First-principles data

According to PBEsol, Al4 As1 In2 P5 [P3m1] has a unit cell volume of 269.2 Å³ and a number of formula units Z of 1.
According to r²SCAN, Fe4 P4 Re3 W1 [Pmc21] has a unit-cell volume (Z = 2) of 280.3 Å³.